We ran r2SCAN+rVV10 on K2PuCl5 (Pnma) and found that its energy above hull is 0.0 meV/atom, its cohesive energy is 3.97 eV/atom, its density is 3.87 g/cm³ and its formation energy with spin-orbit coupling is -2.445 eV/atom.
When indium titanate (Pnma) (at 300 K) is calculated with r2SCAN meta-GGA, the median free path (heat carriers) is 50 nm, the median speed (heat carriers) is 3.3 km/s and the median lifetime (heat carriers) is 13 ps.
We ran r2SCAN meta-GGA on LiMg2Pt5 (I4/mmm) and found that its interband ε2 (0.5 eV) is 60, its interband ε2 (0.75 eV) is 33, its interband ε2 (1 eV) is 29, its interband ε2 (1.25 eV) is 27, its interband ε2 (1.5 eV) is 21 and its interband ε2 (2 eV) is 17.
When Sn<sub>2</sub>CN<sub>4</sub> (Aea2) (+2.4% uniaxial strain along [001], other dimensions held) is calculated with r2SCAN meta-GGA (remark: without LO-TO splitting), the highest zone-center phonon frequency is 2184 cm-1.
When Ba<sub>8</sub>Bi<sub>5</sub>Sb (barium bismuth antimonide) (I-4) is calculated with r2SCAN+rVV10, the bulk modulus is 28 GPa.
When Ti<sub>5</sub>Co<sub>4</sub>Ag intermetallic (P4/mmm) is calculated with r2SCAN meta-GGA, the absorption of a small sphere in water (400 to 700 nm) is 9.6 μm²/μm³ and the absorption of a small sphere in water (700 to 1350 nm) is 6.5 μm²/μm³.
We ran r2SCAN meta-GGA on Ti15IrS32 (R3m) and found that its net magnetic moment is 0.00 μB/atom.
We ran r2SCAN meta-GGA on CaPtAuSb<sub>2</sub> (calcium platinum gold antimonide) (P2<sub>1</sub>/m) and found that its resistivity times mean free path along worst axis is 55.4 ×10⁻¹⁶ Ω m².
When the cubic AlP(110)/tetragonal ZnGeP<sub>2</sub>(110) heterointerface is calculated with r2SCAN+rVV10 with HSE06 band edges (remark: not checked against measurements), the valence offset (film less substrate) is -0.69 eV and the conduction offset (film less substrate) is -0.30 eV.
When Hf<sub>2</sub>PtSe<sub>3</sub>STe<sub>2</sub> (Cm) is calculated with HSE06+D3(BJ), the calculated band gap is 0.72 eV.
When Y<sub>3</sub>Mg<sub>2</sub>Pt<sub>3</sub> intermetallic (P6<sub>3</sub>/mcm) is calculated with r2SCAN meta-GGA, the resistivity times mean free path along worst axis is 25.1 ×10⁻¹⁶ Ω m².
We ran r2SCAN+rVV10 with HSE06 band edges on the tetragonal PrOBr(001)/cubic AlAs(100) heterointerface (remark: 4f levels left out) and found that its valence offset (film less substrate) is -2.75 eV and its conduction offset (film less substrate) is 0.65 eV.